Computed values

Formula, Space group, Method, Bulk modulus [GPa]
orthorhombic SrCaSi2, #26, r2SCAN, 51